Calculated properties

Crystal	Symmetry	Method	Result
CaMgGe2O6	C2/c	r2SCAN + spin-orbit coupling	valence-band spin splitting 0.00 meV; α (VB spin splitting) 0.00 eV Å; spin splitting of the conduction band 0.00 meV; spin-splitting strength α in the conduction band 0.00 eV Å
Pt2In14Ga3O8F15	R-3	r2SCAN + spin-orbit coupling	valence-band spin splitting 0.00 meV; α (VB spin splitting) 0.00 eV Å; spin splitting of the conduction band 0.00 meV; spin-splitting strength α in the conduction band 0.00 eV Å
tetragonal AcCa2NaO4	I4/mmm, #139	r2SCAN + spin-orbit coupling	valence-band spin splitting 0.00 meV; α (VB spin splitting) 0.00 eV Å; spin splitting of the conduction band 0.00 meV; spin-splitting strength α in the conduction band 0.00 eV Å
monoclinic BaGaNbO5	C2/c, #15	r2SCAN + spin-orbit coupling	valence-band spin splitting 0.00 meV; α (VB spin splitting) 0.00 eV Å; spin splitting of the conduction band 0.00 meV; spin-splitting strength α in the conduction band 0.00 eV Å
monoclinic Cl6CsIn2Tl3	C2/m, #12	r2SCAN + spin-orbit coupling	valence-band spin splitting 0.00 meV; α (VB spin splitting) 0.00 eV Å; spin splitting of the conduction band 0.00 meV; spin-splitting strength α in the conduction band 0.00 eV Å
trigonal F6Fr2Ge	P-3m1, #164	r2SCAN + spin-orbit coupling	valence-band spin splitting 0.00 meV; α (VB spin splitting) 0.00 eV Å; spin splitting of the conduction band 0.00 meV; spin-splitting strength α in the conduction band 0.00 eV Å
Ca4AlTi3Si4O19F	P-1	r2SCAN + spin-orbit coupling	valence-band spin splitting 0.00 meV; α (VB spin splitting) 0.00 eV Å; spin splitting of the conduction band 0.00 meV; spin-splitting strength α in the conduction band 0.00 eV Å
hexagonal BaCa3Te4	P63/mmc, #194	r2SCAN + spin-orbit coupling	valence-band spin splitting 0.00 meV; α (VB spin splitting) 0.00 eV Å; spin splitting of the conduction band 0.00 meV; spin-splitting strength α in the conduction band 0.00 eV Å
monoclinic In2P4Sr3	C2/c, #15	r2SCAN + spin-orbit coupling	valence-band spin splitting 0.00 meV; α (VB spin splitting) 0.00 eV Å; spin splitting of the conduction band 0.00 meV; spin-splitting strength α in the conduction band 0.00 eV Å
trigonal Br6CeCsK	P-31c, #163	r2SCAN + spin-orbit coupling	valence-band spin splitting 0.00 meV; α (VB spin splitting) 0.00 eV Å; spin splitting of the conduction band 0.00 meV; spin-splitting strength α in the conduction band 0.00 eV Å
monoclinic AsHfKO5	C2/c, #15	r2SCAN + spin-orbit coupling	valence-band spin splitting 0.00 meV; α (VB spin splitting) 0.00 eV Å; spin splitting of the conduction band 0.00 meV; spin-splitting strength α in the conduction band 0.00 eV Å
orthorhombic LiMgPO4 (lithium magnesium orthophosphate)	Pnma, #62	r2SCAN + spin-orbit coupling	valence-band spin splitting 0.00 meV; α (VB spin splitting) 0.00 eV Å; spin splitting of the conduction band 0.00 meV; spin-splitting strength α in the conduction band 0.00 eV Å
monoclinic C8H18N2NiS2	Pc, #7	r2SCAN + spin-orbit coupling	valence-band spin splitting 2 meV; spin splitting of the conduction band 5 meV
triclinic F6GaRb3	P-1, #2	r2SCAN + spin-orbit coupling	valence-band spin splitting 0.00 meV; α (VB spin splitting) 0.00 eV Å; spin splitting of the conduction band 0.00 meV; spin-splitting strength α in the conduction band 0.00 eV Å
rhombohedral Rb3SeTe3V	R3m, #160	r2SCAN + spin-orbit coupling	valence-band spin splitting 0.00 meV; α (VB spin splitting) 0.08 eV Å; spin splitting of the conduction band 0.00 meV
monoclinic C3H9N9O2	P21, #4	r2SCAN + spin-orbit coupling	valence-band spin splitting 0.00 meV; spin splitting of the conduction band 0.00 meV
monoclinic As2Ba4BrCl	P2/m, #10	r2SCAN + spin-orbit coupling	valence-band spin splitting 0.00 meV; α (VB spin splitting) 0.00 eV Å; spin splitting of the conduction band 0.00 meV; spin-splitting strength α in the conduction band 0.00 eV Å
tetragonal Ca2K2PSb	P4mm, #99	r2SCAN + spin-orbit coupling	valence-band spin splitting 0.00 meV; spin splitting of the conduction band 0.00 meV
Na3YBi2Se6	C2/m	r2SCAN + spin-orbit coupling	valence-band spin splitting 0.00 meV; α (VB spin splitting) 0.00 eV Å; spin splitting of the conduction band 0.00 meV; spin-splitting strength α in the conduction band 0.00 eV Å
triclinic C11H8Cl2N2OS	P-1, #2	r2SCAN + spin-orbit coupling	valence-band spin splitting 0.00 meV; α (VB spin splitting) 0.00 eV Å; spin splitting of the conduction band 0.00 meV; spin-splitting strength α in the conduction band 0.00 eV Å
kappa-Ga2O3	Pna21	r2SCAN + spin-orbit coupling	valence-band spin splitting 1 meV; spin splitting of the conduction band 0.00 meV
Rb2PbCeSe4	P2/m	r2SCAN + spin-orbit coupling	valence-band spin splitting 0.00 meV; α (VB spin splitting) 0.00 eV Å; spin splitting of the conduction band 0.00 meV; spin-splitting strength α in the conduction band 0.00 eV Å
C14H16N2O8Zn	P-1	r2SCAN + spin-orbit coupling	valence-band spin splitting 0.00 meV; α (VB spin splitting) 0.00 eV Å; spin splitting of the conduction band 0.00 meV; spin-splitting strength α in the conduction band 0.00 eV Å
Ba2SrV2O8	R-3m	r2SCAN + spin-orbit coupling	valence-band spin splitting 0.00 meV; α (VB spin splitting) 0.00 eV Å; spin splitting of the conduction band 0.00 meV; spin-splitting strength α in the conduction band 0.00 eV Å
hexagonal CsLaTe2	P63/mmc, #194	r2SCAN + spin-orbit coupling	valence-band spin splitting 0.00 meV; α (VB spin splitting) 0.00 eV Å; spin splitting of the conduction band 0.00 meV; spin-splitting strength α in the conduction band 0.00 eV Å
orthorhombic Ag2GeS4Sr	Pmn21, #31	r2SCAN + spin-orbit coupling	valence-band spin splitting 0.00 meV; spin splitting of the conduction band 0.00 meV
monoclinic Tl2C2O4 (thallous oxalate)	P21/c, #14	r2SCAN + spin-orbit coupling	valence-band spin splitting 0.00 meV; α (VB spin splitting) 0.00 eV Å; spin splitting of the conduction band 0.00 meV; spin-splitting strength α in the conduction band 0.00 eV Å
RbInP2Se7	C2	r2SCAN + spin-orbit coupling	valence-band spin splitting 10 meV; α (VB spin splitting) 0.17 eV Å; spin splitting of the conduction band 37 meV
rhombohedral Cu3Na2P2Rb	R-3m, #166	r2SCAN + spin-orbit coupling	valence-band spin splitting 0.00 meV; α (VB spin splitting) 0.00 eV Å; spin splitting of the conduction band 0.00 meV; spin-splitting strength α in the conduction band 0.00 eV Å